[r2SCAN] CaZnF₄ (P2₁/c, no. 14): quadrupole coupling size (Zn) = 16.4 MHz, highest NQR line (Zn) = 4.39 MHz
[r2SCAN+rVV10] BaNiGa (C2/m): resistivity times mean free path along worst axis = 83.1 ×10⁻¹⁶ Ω m²
[GFN1-xTB (tight binding)] ordered Si₀.₂₅Ge₀.₇₅ (R3m, no. 160), (0001) in-plane biaxial strain of +1.5%: volume = 24.2 Å³ per atom
[r2SCAN] Y₆ZrO₁₂(0001) (R-3, no. 148) (remark: may be polar): surface energy = 0.87 J/m²
[r2SCAN shifted to the HSE06 gap] ordered Rb₀.₇₅K₀.₂₅O₂ (I-42m, no. 121): refractive index at 589 nm (across c) = 1.52, refractive index at 589 nm (along c) = 1.55
[r2SCAN] CaY₂SnC (P4/mmm, no. 123): band centre from the Fermi level (filled shells, C 2p) = -1.62 eV
[r2SCAN+rVV10] Ag₂HgGeTe₂Se₂ (C2, no. 5): field gradient Vzz (Ag) = -6.54 ×10²¹ V/m², field gradient's asymmetry (Ag) = 0.82, field gradient Vzz (Ge) = -1.39 ×10²¹ V/m², field gradient's asymmetry (Ge) = 0.36, quadrupole coupling size (Ge) = 6.61 MHz, highest NQR line (Ge) = 1.09 MHz
[isotropic Eliashberg theory in r2SCAN] PdBe₂ (Fd-3m, no. 227), spin-orbit: if heavy: superconducting temperature by isotropic Eliashberg theory in r2SCAN, with any correction for spin-orbit coupling = 4.6 K